| Compound | Space group | Method | Result |
|---|---|---|---|
| Fr₂PI₅ | I4mm, No. 107 | r2SCAN+D3(BJ)-ATM | cell volume 776.3 Å³; number of formula units Z 2 |
| Ga₂Al₂N₃Sb | Pm, No. 6 | PET-OMat-S (machine-learned potential) | conventional cell volume (8 atoms) 118.6 Å³ |
| Sn₂S₂SeTe | P3m1, No. 156 | vdW-DF-cx | cell volume V 155.0 Å³; number of formula units Z 1 |
| LaTiPt₂Zn | I-4m2, No. 119 | PBEsol | unit cell volume (10 atoms) 193.1 Å³ |
| CoIrZn₂ | I4/mmm, No. 139 | r2SCAN | conventional cell volume (Z = 2) 104.8 Å³ |
| wurtzite CdSe | P63mc | PBEsol, at 300 K with vibrations, on the crystal relaxed again in that | cell volume (Z = 2) 113.1 Å³ |
| Sr₂ZrGeO₆ | Pnma, No. 62 | r2SCAN | unit cell volume 603.6 Å³; number of formula units Z 4; volume per atom 15.09 Å³ |
| TaWMo₂P₄ | P3m1, No. 156 | r2SCAN | unit-cell volume (Z = 1) 118.0 Å³; volume per atom 14.75 Å³ |
| Y2S | P4/nmm | LAK | unit cell volume (6 atoms) 159.4 Å³ |
| RbAgSiF₆ | P312, No. 149 | LDA | unit cell volume 139.6 Å³; number of formula units Z 1 |
| Hf3TiN5 | C2/m | r2SCAN | volume of the conventional unit cell 435.6 Å³; number of atoms in the cell 36; volume per atom 12.10 Å³ |
| CuHg2GaSe4 | I-42m | PBEsol | cell volume (16 atoms) 398.9 Å³ |
| Sr₂SeO | P4/mmm, No. 123 | PBE | unit cell volume (4 atoms) 101.3 Å³ |
| PtTi₅O₁₂ | Pnc2, No. 30 | r2SCAN+U | volume of the conventional unit cell 372.6 Å³; number of atoms in the cell 36 |
| Gd₂Ni₂Pb | P4/mbm, No. 127 | r2SCAN | cell volume V (10 atoms) 206.9 Å³ |
| NiSi (nickel monosilicide) | P6₃/mmc, No. 194 | PBE | unit cell volume 62.01 Å³; number of formula units Z 2; volume per atom 15.50 Å³ |
| AgGaTe₂ (silver gallium ditelluride) | R3m, No. 160 | LDA | unit cell volume (hexagonal axes, Z = 3) 287.9 Å³ |
| K₂OsO₄ (potassium osmate(VI)) | P-62m, No. 189 | r2SCAN | unit-cell volume 111.7 Å³; number of formula units Z 1 |
| Cu₂SiSeS₂ | Cc, No. 9 | PET-OMAD-S (machine-learned potential) | conventional cell volume 431.3 Å³; number of formula units Z 4 |
| Zr₅NbC₂N₄ | P-6m2, No. 187 | r2SCAN+SOC | unit cell volume (Z = 1) 145.5 Å³ |
| Mg₂Si₃O₈ | C2/m, No. 12 | rigid-ion Morse (force field) | cell volume V 250.7 Å³; number of atoms in the cell 26; volume per atom 9.641 Å³ |
| Ca4CCl4 | I4/mmm | PET-MAD-S 1.6+D3(BJ) (machine-learned potential) | cell volume V (Z = 2) 382.2 Å³ |
| NbV7B8 | C2 | PBEsol | unit cell volume 293.7 Å³; number of formula units Z 2; volume per atom 9.177 Å³ |
| Be₆HgH₁₂ | R-3, No. 148 | r2SCAN | unit-cell volume (hexagonal axes, Z = 3) 562.0 Å³ |
| Cs2TlP7 | Cc | r2SCAN+rVV10 | unit-cell volume (40 atoms) 1238 Å³; volume per atom 30.95 Å³ |
| EuZnSi | P6₃/mmc, No. 194 | r2SCAN | unit cell volume 132.0 Å³; number of atoms in the cell 6; volume per atom 22.00 Å³ |
| Co₂PdPt₃Ni₂ | Amm2, No. 38 | PET-OMat-S (machine-learned potential) | volume of the conventional unit cell 213.3 Å³; number of formula units Z 2 |
| TbYF₆ | P321, No. 150 | r2SCAN | volume of the unit cell (Z = 3) 276.2 Å³; volume per atom 11.51 Å³ |
| Y6As5S | C2/m | SevenNet-0 (machine-learned potential) | volume of the unit cell 583.5 Å³; number of formula units Z 2; volume per atom 24.31 Å³ |
| zinc-blende CdS | F-43m | PET-OMAD-S (machine-learned potential) | unit cell volume 198.0 Å³; number of atoms in the cell 8; volume per atom 24.74 Å³ |
| Ti₂GaZn₃ | R-3m, No. 166 | HSE06 | conventional cell volume (hexagonal axes) 273.4 Å³; number of atoms in the cell 18; volume per atom 15.19 Å³ |
| 2H-indium monoarsenide | - | MACE-MPA-0+D3(BJ) (machine-learned potential) | volume of the unit cell (4 atoms) 115.0 Å³; volume per atom 28.76 Å³ |